{"formula": "Sr2YScSe4", "sg": "P2/m", "xc": "r2SCAN+rVV10", "imaginary part of the interband dielectric function at 0.5 eV": 2.7, "imaginary part of the interband dielectric function at 0.75 eV": 1.9, "imaginary part of the interband dielectric function at 1 eV": 7.4, "imaginary part of the interband dielectric function at 1.25 eV": 4.7, "imaginary part of the interband dielectric function at 1.5 eV": 3.0, "imaginary part of the interband dielectric function at 2 eV": 1.6}
{"formula": "Sc2Co3Ir3B4", "sg": "P6/mmm", "case": "+2.25% shear strain between [1-100] and [0001]", "xc": "GGA-PBEsol", "electronic DOS in a window of about ±0.4 eV centered on the Fermi energy [states/eV per atom]": 0.546, "max. atomic spin moment ms [μB]": 0.000, "E_strain [meV/atom]": 2.471, "shearing stress [GPa]": 3.054}